Computed values

Q: What does HSE06 give for Li2ThAs2 (space group P-3m1)?
A: The net magnetic moment is 0.00 μB/atom.

Task: estimate the r²SCAN result for LiAsO2 (lithium metaarsenite) (space group Pca21, no. 29).
Answer: net magnetic moment 0.00 μB/atom

Task: estimate the PBE result for K8Ni2Se2Cl7 (space group I4/mmm, no. 139).
Answer: net magnetic moment 0.10 μB/atom

Q: What does r²SCAN+rVV10 give for CdIBr (space group P3m1, no. 156)?
A: The net magnetic moment is 0.00 μB/atom.

Task: estimate the r²SCAN result for LiMgPd (space group Cmmm).
Answer: net magnetic moment 0.00 μB/atom

Q: What does PBE+U give for Na2CoCrO4 (space group C2/c, no. 15)?
A: The net magnetic moment is 0.00 μB/atom.

Q: What does PBEsol give for Cs2OsO5 (space group Pnma, no. 62)?
A: The net magnetic moment is 0.00 μB/atom.

Q: What does r²SCAN give for Pr4Sc3Rh5O18 (space group P21/c) (remark: 4f moments left out)?
A: The net magnetic moment is 0.00 μB/atom.

Q: What does r²SCAN+rVV10 give for VReO6 (space group C2, no. 5)?
A: The net magnetic moment is 0.00 μB/atom.

Task: estimate the PBE result for Fe5Al3O12 (space group P1).
Answer: net magnetic moment 0.75 μB/atom

Task: estimate the rev-vdW-DF2 result for RbCu2I3 (space group Cmcm, no. 63).
Answer: net magnetic moment 0.00 μB/atom

Task: estimate the PBE result for WReOs7Pd (space group Amm2, no. 38).
Answer: net magnetic moment 0.00 μB/atom

Q: What does r²SCAN give for Li3La3SnSi2 (space group P-62m, no. 189)?
A: The net magnetic moment is 0.00 μB/atom.

Task: estimate the r²SCAN+rVV10 result for orthorhombic perovskite barium zirconium sulfide.
Answer: net magnetic moment 0.00 μB/atom

Task: estimate the PBE result for cubic perovskite EuHfO3.
Answer: net magnetic moment 1.40 μB/atom

Q: What does r²SCAN give for K2O (dipotassium oxide) (space group P4/nmm, no. 129)?
A: The net magnetic moment is 0.00 μB/atom.